MgPtO3 (R3c) by r2SCAN meta-GGA → isochoric heat capacity (50 K) 8.5 J/(mol K), isochoric heat capacity (100 K) 27.5 J/(mol K), isochoric heat capacity (200 K) 66.0 J/(mol K), isochoric heat capacity (298 K) 89.5 J/(mol K), isochoric heat capacity (600 K) 114.0 J/(mol K), isochoric heat capacity (1000 K) 120.5 J/(mol K)
AlAsO4 (I-4) by r2SCAN meta-GGA → isochoric heat capacity (50 K) 18.0 J/(mol K), isochoric heat capacity (100 K) 41.4 J/(mol K), isochoric heat capacity (200 K) 76.8 J/(mol K), isochoric heat capacity (298 K) 99.6 J/(mol K), isochoric heat capacity (600 K) 130.8 J/(mol K), isochoric heat capacity (1000 K) 142.2 J/(mol K)
Hf6Al6N (Fd-3m) by r2SCAN meta-GGA → isochoric heat capacity (50 K) 68 J/(mol K), isochoric heat capacity (100 K) 162 J/(mol K), isochoric heat capacity (200 K) 256 J/(mol K), isochoric heat capacity (298 K) 289 J/(mol K), isochoric heat capacity (600 K) 315 J/(mol K), isochoric heat capacity (1000 K) 321 J/(mol K)
Y6SbO12 (R-3) by r2SCAN meta-GGA → isochoric heat capacity (50 K) 51 J/(mol K), isochoric heat capacity (100 K) 158 J/(mol K), isochoric heat capacity (200 K) 310 J/(mol K), isochoric heat capacity (298 K) 382 J/(mol K), isochoric heat capacity (600 K) 446 J/(mol K), isochoric heat capacity (1000 K) 464 J/(mol K)